Computed values

MoP$_{2}$Ti in No. 44
functional: DFT-r2SCAN
unit cell volume (Z = 2): 117.8 Å³

BaCu$_{2}$Se$_{2}$ in No. 139
functional: r2SCAN+rVV10
cell volume (Z = 2): 211.1 Å³
volume per atom: 21.11 Å³

TiSn3S3Se5 in Pm
functional: rVV10
volume of the unit cell: 300.4 Å³
number of formula units Z: 1

BNi in No. 63
functional: revPBE
unit cell volume: 65.76 Å³
number of atoms in the cell: 8

HfNiSb in No. 216
functional: DFT-r2SCAN
volume of the conventional unit cell: 224.2 Å³
number of atoms in the cell: 12
volume per atom: 18.68 Å³

Cu$_{3}$La$_{2}$O$_{6}$ in No. 65
functional: DFT-PBEsol
volume of the unit cell: 274.1 Å³
number of atoms in the cell: 22

C$_{4}$V$_{3}$W in No. 123
functional: MACE-MPA-0 (machine-learned potential)
volume of the conventional unit cell: 75.35 Å³
number of atoms in the cell: 8

AlAs$_{2}$B$_{5}$N$_{4}$ in No. 156
functional: DFT-HSE06
conventional cell volume: 109.7 Å³
number of atoms in the cell: 12